Simulation summary

According to PET-MAD-S 1.6 (machine-learned potential), Fr₄CuBr₃ (Cmmm, orthorhombic) (remark: without LO-TO splitting) has a highest-frequency Γ mode without LO–TO splitting of 82 cm⁻¹.

At the r²SCAN level, monazite-type calcium selenate (P2₁/c, monoclinic) (calculated at 300 K) shows a median mean free path of heat-carrying phonons of 5.6 nm, a median group velocity of heat-carrying phonons of 2.5 km s⁻¹ and a τ_median of heat-conducting phonons of 2.3 ps.